Calculated properties

r2SCAN+rVV10 run on AgCuInGaTe₄ [#82], (001) surface, top layer a half layer of CuIn, then 2 Te, from the bulk band edges finished: VBM depth below vacuum = 4.74 eV
r²SCAN run on CdZnSi₂As₄ [#82], +1% (100) biaxial strain finished: lowest zone-centre optic mode frequency (negative when imaginary) = 64.30 cm⁻¹
r²SCAN run on TiRu₃P₂ [#26] finished: mean Bader basin volume V_Bader of Ti = 9.5 Å^3, mean Bader basin volume V_Bader of Ru = 14.8 Å^3, mean Bader basin volume V_Bader of P = 13.3 Å^3
HSE06 + SOC run on antiperovskite Ca₃BiN [#221], positive charge carriers (holes) finished: peak thermoelectric power factor per relaxation time at 300 K = 3.0 ×10¹⁰ W/(m K² s), peak thermoelectric power factor per relaxation time at 600 K = 8.1 ×10¹⁰ W/(m K² s), peak thermoelectric power factor per relaxation time at 900 K = 14 ×10¹⁰ W/(m K² s)
r²SCAN run on OsPt₃Si₄ [#6] finished: shear modulus G = 97 GPa, modulus of elasticity in tension = 251 GPa
r2SCAN + SOC run on B2 TiOs [#221], electrons as charge carriers (remark: The undoped crystal's own electrons and holes change the coefficient by 10 μV/K or more up to 10²¹ per cm³ at 300 K, up to 10²¹ at 600 K and up to 10²¹ at 900 K, and the second set's often at heavier doping and lower temperature too. Those values, of which some even have their sign reversed, hang on the overlap, and on giving electrons and holes the same relaxation time. HSE06 gives these bands no gap) finished: Seebeck coefficient at 900 K and a carrier concentration of 1e+18 cm⁻³ = 9 μV/K, Seebeck coefficient at 900 K and a carrier concentration of 1e+19 cm⁻³ = 9 μV/K, Seebeck coefficient at 900 K and a carrier concentration of 1e+20 cm⁻³ = 9 μV/K, Seebeck coefficient at 900 K and a carrier concentration of 1e+21 cm⁻³ = 6 μV/K
r²SCAN run on LiRaLaTeO₆ [#216] finished: electric field gradient Vzz at Li = 0.00 ×10²¹ V/m², electric field gradient Vzz at Ra = 0.00 ×10²¹ V/m², electric field gradient Vzz at La = 0.00 ×10²¹ V/m², electric field gradient Vzz at Te = 0.00 ×10²¹ V/m², electric field gradient Vzz at O = 8.97 ×10²¹ V/m², (Vxx − Vyy)/Vzz at the O site = 0.71
r²SCAN run on Bi2O2Se [I4/mmm] finished: lowest zone-centre optic mode frequency (negative when imaginary) = 20.49 cm⁻¹